Computed values

According to r2SCAN+rVV10, amorphous GeSbTe (atomic ratio Ge:Sb:Te = 10:36:54) (remark: a learned potential made the glass; its conductivities tend to be high) has a Cahill-Pohl minimum thermal conductivity at 300 K of 0.24 W/(m K), a Cahill-Pohl minimum thermal conductivity at high temperature of 0.25 W/(m K), a longitudinal speed of sound of 2.27 km/s and a transverse speed of sound of 1.20 km/s.